Computed values

DFT-r2SCAN gives BaHfAg$_{4}$ (Pmma) a unit-cell volume (Z = 8) of 1187 Å³.
DFT-r2SCAN predicts that MgInF$_{5}$ (C2/c) has a volume of the conventional unit cell (28 atoms) of 366.0 Å³.
TM gives BeHg$_{3}$S$_{2}$Se$_{2}$ (Fmm2) a volume of the unit cell (32 atoms) of 760.9 Å³.
DFT (LDA) gives AgCuCl$_{6}$ (R$\bar{3}$) a unit cell volume (hexagonal axes, 24 atoms) of 483.4 Å³.
PBE+SOC predicts that zinc-blende BP (F-43m) has a cell volume V (Z = 4) of 93.97 Å³ and a volume per atom of 11.75 Å³.
r2SCAN+rVV10 gives Li2MgSiS4 (Pc) a cell volume V (16 atoms) of 321.1 Å³.
DFT-r2SCAN predicts that Na$_{6}$WN$_{4}$ (P4$_{2}$/nmc) has a cell volume of 317.5 Å³ and a number of atoms in the cell of 22.
PET-MAD-S 1.6 (machine-learned potential) predicts that GeS$_{2}$ (P3$_{1}$21) has a conventional cell volume of 210.7 Å³, a number of formula units Z of 3 and a volume per atom of 23.41 Å³.
DFT-r2SCAN predicts that beta-Ca$_{2}$SiO$_{4}$ (P2$_{1}$/c) has a cell volume V (Z = 4) of 342.7 Å³.
optB88-vdW predicts that GeSSe (P3m1) has a unit cell volume (3 atoms) of 66.29 Å³.
r2SCAN+rVV10 predicts that 6R-CaSi$_{2}$ (R$\bar{3}$m) has a unit cell volume (hexagonal axes, Z = 6) of 390.2 Å³.
SevenNet-l3i5 (machine-learned potential) predicts that HfNi2Si2 (I4/mmm) has a cell volume of 136.6 Å³ and a number of atoms in the cell of 10.
DFT-r2SCAN predicts that LaHfNO$_{2}$ (Pmma) has a cell volume of 141.2 Å³ and a number of atoms in the cell of 10.
DFT-r2SCAN predicts that Ta$_{2}$Nb$_{2}$Ru$_{5}$Co (Cm) has a unit-cell volume of 300.5 Å³ and a number of formula units Z of 2.
DFT-r2SCAN predicts that FeCo$_{5}$Pd$_{2}$N$_{2}$ (I4/mmm) has a unit-cell volume of 219.2 Å³ and a number of atoms in the cell of 20.
DFT-r2SCAN gives hexagonal SrMnO$_{3}$ (P6$_{3}$/mmc) a volume of the unit cell of 231.8 Å³ and a number of atoms in the cell of 20.
r2SCAN+rVV10 gives BaIr4Al4 (I4/mmm) a unit cell volume (Z = 4) of 617.4 Å³ and a volume per atom of 17.15 Å³.
PET-MAD-S 1.6 (machine-learned potential) gives YThN$_{2}$ (P4/mmm) a volume of the unit cell of 63.90 Å³ and a number of atoms in the cell of 4.
DFT-r2SCAN gives V$_{3}$Pd$_{2}$Pt (P4/mmm) a unit-cell volume (6 atoms) of 83.52 Å³.
PBE+D3(BJ) gives ordered ZrSe$_{1.5}$Te$_{0.5}$ (P$\bar{3}$m1) a volume of the conventional unit cell (12 atoms) of 303.0 Å³.
r2SCAN+rVV10 predicts that NaTlBi$_{2}$ (P4/mmm) has a volume of the unit cell (4 atoms) of 117.4 Å³ and a volume per atom of 29.35 Å³.
DFT-r2SCAN gives Sr$_{2}$Ni$_{15}$Cu$_{2}$ (R$\bar{3}$m) a unit cell volume (hexagonal axes) of 735.9 Å³ and a number of atoms in the cell of 57.
DFT-r2SCAN gives Zr4TiN5 (I4/m) a volume of the unit cell of 232.2 Å³ and a number of formula units Z of 2.
r2SCAN+rVV10 gives Cs$_{3}$Pm$_{2}$DySe$_{6}$ (C2/m) a cell volume of 793.0 Å³ and a number of atoms in the cell of 24.
OFR2 predicts that Rb$_{2}$BaCd$_{2}$O$_{4}$ (C2/m) has a unit cell volume (18 atoms) of 373.9 Å³ and a volume per atom of 20.77 Å³.
DFT-HSE06 predicts that NiPt$_{2}$Cu (Pmmm) has a volume of the unit cell (4 atoms) of 54.40 Å³.
PBE0 predicts that NaMgF$_{3}$ (R3c) has a unit cell volume (hexagonal axes, Z = 6) of 346.5 Å³.
r2SCAN+rVV10 gives Ba3Pd2As4 (C2/m) a cell volume (Z = 2) of 470.0 Å³.
DFT-PBEsol gives Pt$_{5}$ZnP (P4/mmm) a unit cell volume of 103.5 Å³ and a number of atoms in the cell of 7.
PET-OMat-S (machine-learned potential) gives PbSiCSn (P3m1) a volume of the unit cell of 167.5 Å³ and a number of formula units Z of 2.
optB88-vdW gives K$_{2}$Ag$_{2}$Cd$_{2}$Se$_{3}$S (P1) a cell volume V of 273.7 Å³ and a number of formula units Z of 1.
r2SCAN+rVV10 gives SrSnBi$_{2}$ (P4/mmm) a volume of the conventional unit cell (Z = 1) of 122.3 Å³.